Computed values

Formula & Symmetry & Theory & Remark & Result \\
\hline
Sr₁₆GeV₇O₃₂ & P1̄ & r2SCAN+U & the magnetic order is undecided & total magnetic moment 1.00 μB per formula unit \\
IrReO₆ & R3̄ & r²SCAN & - & total magnetic moment per formula unit 1.99 μB \\
MnAl₂Te₄ & I4̄ & r2SCAN+rVV10 & - & magnetic moment 0.00 μB/formula unit \\
Co₅Ga₆ & Immm & r²SCAN & - & magnetic moment per formula unit 0.00 μB \\